Calculated properties

Crystal, Symmetry, Functional, Result
Fe2O3 (ferric oxide), "C2/m, No. 12", r²SCAN+U, unit cell volume (Z = 16) 880.0 Å³
CrO, P2/c, r²SCAN+U, unit cell volume 92.00 Å³; number of atoms in the cell 8; volume per atom 11.50 Å³
BaSrEr2Se3S2, Cmc21, DFT-PBE, unit cell volume 1015 Å³; number of formula units Z 4
BaZrSe3 (barium zirconium selenide), "Pnma, No. 62", DFT-PBEsol, unit cell volume (20 atoms) 528.3 Å³
orthorhombic magnesium germanium nitride, -, DFT (r2SCAN), unit cell volume (Z = 4) 187.8 Å³; volume per atom 11.74 Å³
ScB5P, "P4mm, No. 99", DFT-PBE, unit cell volume 84.09 Å³; number of atoms in the cell 7
Pt2NiAl, "I4/mmm, No. 139", DFT (r2SCAN), unit cell volume (Z = 2) 109.0 Å³
NaBi3, "Pm-3m, No. 221", DFT-PBE, unit cell volume (4 atoms) 122.3 Å³